## TaMoN2 (P-3m1)
DFT (PBEsol) results
volume of the unit cell (Z = 1): 40.86 Å³
volume per atom: 10.22 Å³

## Cs2N2O3S3 (Pm)
revPBE results
unit cell volume (Z = 1): 269.8 Å³

## ilmenite-type LiNbO3 (R-3)
DFT (PBEsol) results
unit cell volume (hexagonal axes, 30 atoms): 331.3 Å³

## Al5Co2MnPtNi (Pm)
SevenNet-l3i5 (machine-learned potential) results
unit cell volume (Z = 1): 125.8 Å³
volume per atom: 12.58 Å³

## YZnAsO (R-3m)
DFT (PBEsol) results
cell volume V (hexagonal axes, Z = 6): 407.6 Å³
volume per atom: 16.98 Å³

## Zr3ScCd4 (I4mm)
MACE-MPA-0 (machine-learned potential) results
cell volume V (16 atoms): 356.8 Å³
volume per atom: 22.30 Å³

## Mo3P (I-42m)
DFT (PBE) results
cell volume: 467.8 Å³
number of formula units Z: 8
volume per atom: 14.62 Å³

## Y6Sc4InGaN12 (C2/m)
MACE-MPA-0+D3(BJ) (machine-learned potential) results
conventional cell volume (Z = 2): 624.9 Å³
volume per atom: 13.02 Å³

## CaZrB4 (P6/mmm)
optB88-vdW results
volume of the unit cell: 67.26 Å³
number of atoms in the cell: 6

## LiRhSeS (P3m1)
r²SCANh results
unit cell volume (4 atoms): 67.36 Å³

## Hf4Si2CN (P-3m1)
MACE-MPA-0 (machine-learned potential) results
cell volume V (8 atoms): 122.4 Å³

## WO3 (P1)
MACE-MPA-0 (machine-learned potential) results
remark: doubtful
volume of the unit cell: 465.7 Å³
number of atoms in the cell: 28